LuB$_3$C$_3$ (P6$_3$/mcm, no. 193) was studied in r²SCAN, where its compression modulus equals 168 GPa. orthorhombic ZnGeN$_2$(010) deposited on monoclinic AlGa$_3$N$_4$(010) [wurtzite (11-20)] was studied in r²SCAN+rVV10, where its work of separation (WoS) equals 4.29 J m⁻², its smallest cross-interface atomic separation equals 1.89 Å and its interface dipole potential equals 0.28 eV. Within r²SCAN+U, the scandium titanium oxide Sc$_2$Ti$_4$O$_9$ (Cc, no. 9) is found to have a band gap pressure coefficient of -15.8 meV/GPa, a theoretical dE_g/d ln V of 3.01 eV, a theoretical direct band gap deformation potential ∂E$_g$,dir/∂ln V of 2.92 eV, a d ln M/d ln V of 0.49 and a hydrostatic bulk modulus of 191 GPa. Within r²SCAN, the strontium calcium nickel fluoride SrCaNi$_4$F$_{12}$ (C2/m, no. 12) is found to have a theoretical band gap E$_g$ of 3.3 eV. the calcium fluoride CaF (P4/nmm, no. 129) was studied in r²SCAN+rVV10, where its Ca 3d projected DOS at the Fermi level (states/eV per Ca atom) equals 0.34 and its F 2p projected DOS at the Fermi level (states/eV per F atom) equals 0.008. the thallium indium titanium oxide TlInTi$_2$O$_7$ (C2, no. 5) was studied in DD-RSH-CAM, where its theoretical band gap E$_g$ equals 4.7 eV. the cerium scandium iodide Ce$_2$ScI$_6$ (C2/m, no. 12) was studied in r²SCAN+rVV10, where its magnetic moment per atom equals 0.6 μB per atom. Sc2TaIr9 (P4/mmm) was studied in r²SCAN, where its average net Bader charge per Sc atom equals 1.64 e, its average net Bader charge per Ta atom equals 1.80 e and its average net Bader charge per Ir atom equals -0.56 e. the lanthanum yttrium silicide LaYSi (I4/mmm, no. 139) was studied in r²SCAN, where its imaginary part of the interband dielectric function at 3 eV equals 11 and its imaginary part of the interband dielectric function at 5 eV equals 8.9. the calcium nickel silicide CaNi$_2$Si (Pmmn, no. 59) was studied in r²SCAN, where its compression modulus equals 82 GPa. Within HSE, Ge$_2$TeS$_3$ (C2, no. 5) is found to have a minimum first-shell distance around Ge of 2.231 Å and a longest Ge bond length in the first coordination shell of 2.239 Å. Within r²SCAN+U, MgMn2SnO6 (R3) (at 300 K) is found to have a lattice thermal conductivity κ$_L$ of an individual 100 nm crystallite along the a axis of 5.1 W/m·K, a b-axis lattice thermal conductivity of a single 100 nm grain of 5.1 W/m·K and a κ$_L$ ∥ c (within one 100 nm grain) of 3.7 W/m·K. Within HSE, the indium gallium aluminum phosphide In$_4$Ga$_2$AlP$_7$ (R3m, no. 160) (-0.5% uniaxial strain parallel to [1-100]) is found to have a theoretical band gap E$_g$ of 1.6 eV. Within r²SCAN, the silver rhodium iridium oxide AgRhIrO$_6$ (P-31c, no. 163) is found to have an atomic volume of 12 Å³/atom. Within r²SCAN+rVV10, the gallium aluminum nitride Ga$_2$AlN$_3$ (Imm2, no. 44) is found to have an atomic volume of 11 Å³/atom. Pb(N$_3$)Br (Pnma, no. 62) was studied in r²SCAN, where its conduction-band effective mass equals 0.75 m₀. Within r²SCAN, RhZn2In (I4/mmm) is found to have a per-atom electron population of the occupied Rh(4d) states of 8.7, an E$_F$-referenced center of mass of the occupied Rh 4d partial DOS of -2.40 eV, a per-atom electron population of the occupied Zn(3d) states of 10, an E$_F$-referenced center of mass of the occupied Zn 3d partial DOS of -7.69 eV, a per-atom electron population of the occupied In(5s) states of 1.3 and an E$_F$-referenced center of mass of the occupied In 5s partial DOS of -6.72 eV. Within r²SCAN with HSE06 band edges, a S atom occupying a F lattice site in K$_5$Y$_2$Si$_4$O$_{13}$F (P2$_1$/m, no. 11) is found to have a (+1/0) level relative to the valence band maximum of 0.81 eV, a donor ionization energy (+1/0) of 5.36 eV, an acceptor ionization energy (0/−1) of 2.09 eV and a (0/−1) level's depth below the conduction band minimum of 4.08 eV. Within r²SCAN, Na$_3$Li$_2$SbO$_5$ (C2/m, no. 12) is found to have a m*$_h$,b of 2.2 m₀, a hole mass 9° off the bc-plane normal of 19 m₀ and a hole band mass in a direction inclined at 9° to [001] of 32 m₀. A H vacancy in C$_{16}$H$_{16}$O$_5$S (P-1, no. 2) (chemical potentials from equilibrium with the compound's decomposition products, position 2i, (x, y, z) = (0.14, 0.72, 0.47)) was studied in r²SCAN+rVV10 with HSE06 band edges (remark: From another starting structure this defect rearranged the whole cell, so a lower form exists, its energies are upper limits, and its levels may be wrong), where its E$_{form}$ at the VBM (q = +1) equals -0.12 eV, its E$_{form}$ at the VBM (q = 0) equals 1.48 eV and its E$_{form}$ at the VBM (q = -1) equals 4.17 eV. Within r²SCAN, the scandium hafnium zirconium nitride ScHfZr$_2$N$_4$ (P2/m, no. 10) is found to have a shear modulus μ of 172 GPa, a Young's modulus (Y) of 421 GPa, a Poisson's ratio (μ) of 0.22, a crystallographic density D$_x$ of 8.16 g/cm^3, a hydrostatic bulk modulus of 255 GPa and a Ranganathan–Ostoja-Starzewski anisotropy index of 0.14. the cesium bismuth bromide Cs$_3$BiBr$_6$ (P4$_2$/m, no. 84) was studied in r²SCAN+rVV10 shifted to the HSE06 gap, where its ordinary index n$_o$ at 589 nm (E ⊥ c) equals 2.00 and its c-axis refractive index at 589 nm equals 1.99. Within r²SCAN+U, BiMn3O8 (P4332) is found to have an onset of opposite-spin states below the top of the valence band of 0.18 eV and an energy of the other spin channel's band edge above the conduction band minimum of 1.76 eV. A neutral Rh vacancy in RhPdZnAl (P4mm) (Rh-rich) was studied in r²SCAN, where its formation energy equals 1.9 eV. I41/amd Mo2N(001) on Pm-3m ScAl3(100) was studied in r²SCAN+rVV10, where its work of separation (WoS) equals 3.47 J m⁻², its smallest cross-interface atomic separation equals 2.20 Å and its ΔΦ (Mo$_2$N relative to ScAl$_3$) equals 0.08 eV. Within r²SCAN shifted to the HSE06 gap, scheelite-type LaAsO$_4$ is found to have an ordinary index n$_o$ at 589 nm (E ⊥ c) of 1.89 and a c-axis refractive index at 589 nm of 1.88. Within HSE, the Y-Ti pair (Y$_{Hf}$–Ti$_{Hf}$) in monoclinic HfO$_2$ is found to have an association energy for Ti$_{Hf}$[0] + Y$_{Hf}$[0] -> (Ti$_{Hf}$-Y$_{Hf}$)[0] (positive = bound) of 0.38 eV, an association energy for Ti$_{Hf}$[0] + Y$_{Hf}$[−1] -> (Ti$_{Hf}$-Y$_{Hf}$)[−1] (positive = bound) of 0.19 eV, an association energy for Ti$_{Hf}$[−1] + Y$_{Hf}$[−1] -> (Ti$_{Hf}$-Y$_{Hf}$)[−2] (positive = bound) of -0.14 eV and an association energy for Ti$_{Hf}$[−2] + Y$_{Hf}$[−1] -> (Ti$_{Hf}$-Y$_{Hf}$)[−3] (positive = bound) of -0.37 eV. Within r²SCAN, Ti$_2$Ga$_3$ on a Si(111) substrate is found to have an energy per unit interface area of 0.56 J m⁻². Within r²SCAN, ScAg2 (Cmcm) is found to have a distance between nearest silver atoms of 2.88 Å and a nearest-neighbour bond length d(Sc–Ag) of 2.89 Å. LaSc$_2$NC$_2$ (P-3m1, no. 164) was studied in HISS, where its lowest Γ-point phonon frequency excluding acoustic modes (imaginary reported as negative) equals 95.14 1/cm. the manganese platinum oxide Mn$_2$PtO$_6$ (Pnnm, no. 58) was studied in r²SCAN+U, where its crystallographic density D$_x$ equals 7.58 g/cm^3. ZrSSe (Cm, no. 8) (with the lattice vectors of MoSSe) was studied in rev-vdW-DF2, where its density of electronic states g(E) within roughly 0.2 eV on either side of the Fermi level equals 0.436 states/eV per atom.